Simulation summary

compound, space group, method, volume of the unit cell [Å³], number of atoms in the cell
PbSi7C4Ge4, "P3m1, no. 156", rev-vdW-DF2, 253.2, 16